First-principles data

r2SCAN+rVV10 predicts that MgGa2Se4 (space group P-42m) has an elastic shear modulus of 22.1 GPa, a Young's modulus E of 57.1 GPa, a Poisson's ratio of 0.29, a theoretical density of 4.56 g cm⁻³, an inverse volume compressibility of 44.4 GPa and a Ranganathan–Ostoja-Starzewski anisotropy index of 1.5.

r²SCAN gives a neutral Ag vacancy (site 4 of 5) in Ag5In3 (space group P3m1) (32-atom cell, Ag-rich) an energy of formation of 0.54 eV.